- CaPb2O3 (space group Pnma, #62): AMSET without the carriers' screening of phonons (r2SCAN's bands fitted to HSE06's, with spin-orbit coupling) POP share of the total hole scattering rate at 600 K (pure crystal) 94 %, p-type power factor anisotropy at 600 K (AMSET, best-axis peak over worst-axis value at the same doping) 58.2, maximum p-type power factor along the best axis at 600 K from AMSET 5.6 μW/(cm K²), AMSET electrical conductivity at 600 K for a hole concentration of 10¹⁹ cm⁻³ 2 S/cm, hole mobility at p = 10¹⁹ cm⁻³ and 600 K (AMSET) 1 cm²/(V s)
- rhombohedral Bi2Te3, temperature: 600, bands: hse06, carriers: holes, doping: 19: AMSET without the carriers' screening of phonons (r2SCAN's bands fitted to HSE06's, with spin-orbit coupling) POP share of the total hole scattering rate at 600 K (pure crystal) 80 %, polar optical phonon scattering rate of holes in the pure crystal at 600 K 104.2 per ps, AMSET electrical conductivity at 600 K for a hole concentration of 10¹⁹ cm⁻³ 244 S/cm, Seebeck coefficient calculated with AMSET at 600 K and a hole concentration of 10¹⁹ cm⁻³ 24 uV/K